{"formula": "Cu3NiTi8S16", "sg": "R3m", "xc": "r²SCAN", "energy above the convex hull [meV/atom]": 0.0, "atomization energy per atom [eV atom⁻¹]": 4.96, "DOS(EF) [per eV per atom]": 0.49, "bare linear specific-heat coefficient γb [mJ/(mol K²)]": 32.5, "density [g/cm³]": 3.86}
{"formula": "ZrHf4Co", "sg": "P4/mmm", "case": "-1.2% axial strain in the [001] direction", "xc": "PBEsol+DMFT", "electronic specific heat coefficient [mJ/(mol K²)]": 16.194}
{"formula": "lead disulfide (PbS2)", "sg": "R-3m", "xc": "a learned potential, harmonic, on a structure that the potential relaxed and DFT didn't", "ω_upper/ω_lower of the lowest phonon gap (MLIP, 1 if none)": 1, "zero-point energy from a machine-learned potential [meV/atom]": 32.4, "S_vib (298 K, MLIP) [J/(mol K)]": 105.6}
{"formula": "AcCrOTe2", "sg": "C2/m", "xc": "r²SCAN", "energy above the convex hull [meV/atom]": 17, "atomization energy per atom [eV atom⁻¹]": 4.73, "DOS(EF) [per eV per atom]": 0.14, "bare linear specific-heat coefficient γb [mJ/(mol K²)]": 1.60, "density [g/cm³]": 7.68, "formation energy with SOC [eV atom⁻¹]": -1.847}
{"formula": "amorphous O60Sr20Ti20", "xc": "r2SCAN+rVV10", "remark": "a learned potential made the glass", "phonon contribution to the entropy at 300 K [k_B per atom]": 2.62, "vibrational zero-point energy [meV/atom]": 64.2}
{"formula": "YAgO", "sg": "P4/nmm", "xc": "r²SCAN", "energy above the convex hull [meV/atom]": 81, "atomization energy per atom [eV atom⁻¹]": 5.46, "DOS(EF) [per eV per atom]": 0.09, "bare linear specific-heat coefficient γb [mJ/(mol K²)]": 0.60, "density [g/cm³]": 6.41}
{"formula": "C15 HfZn2", "measured": "Sommerfeld coefficient = 19.8 mJ/(mol K²) (cubic Laves, MgCu2 type, zero magnetic field, low-temperature heat capacity)", "xc": "r²SCAN", "energy above the convex hull [meV/atom]": 0.0, "atomization energy per atom [eV atom⁻¹]": 3.39, "DOS(EF) [per eV per atom]": 0.45, "bare linear specific-heat coefficient γb [mJ/(mol K²)]": 3.15, "density [g/cm³]": 10.62, "formation energy with SOC [eV atom⁻¹]": -0.286}
{"formula": "amorphous (SiO2)0.819(B2O3)0.064(ZrO2)0.117", "xc": "r2SCAN+rVV10", "remark": "a learned potential made the glass", "phonon contribution to the entropy at 300 K [k_B per atom]": 1.78, "vibrational zero-point energy [meV/atom]": 103}
{"formula": "Ti4N", "sg": "Pm-3m", "xc": "PET-OMAD-S (machine-learned potential)", "min. optical phonon freq. at Γ (imag. as negative) [cm⁻¹]": 201.0, "isotropically averaged linear thermal expansion coefficient (TEC) at 300 K [×10⁻⁶ K⁻¹]": 4.258, "mode-averaged Grüneisen parameter at T = 300 K": 0.779, "CP(T = 300 K) [J/(mol K)]": 105.35, "standard entropy at 298.15 K [J/(mol K)]": 118.60}
{"formula": "RhNi3(1 1 1) surface", "sg": "Pm-3m", "case": "film thickness 8.2 Å", "xc": "PBEsol+DMFT", "electronic specific heat coefficient [mJ/(mol K²)]": 36.516}
{"formula": "MgCo2Ga", "sg": "P4/mmm", "xc": "r²SCAN", "energy above the convex hull [meV/atom]": 165, "atomization energy per atom [eV atom⁻¹]": 3.49, "DOS(EF) [per eV per atom]": 0.49, "bare linear specific-heat coefficient γb [mJ/(mol K²)]": 4.64, "density [g/cm³]": 6.86}
{"formula": "BaPdSb3", "sg": "Cmcm", "xc": "r2SCAN+rVV10", "energy above the convex hull [meV/atom]": 62, "atomization energy per atom [eV atom⁻¹]": 3.69, "DOS(EF) [per eV per atom]": 0.40, "bare linear specific-heat coefficient γb [mJ/(mol K²)]": 4.75, "density [g/cm³]": 7.21, "formation energy with SOC [eV atom⁻¹]": -0.681}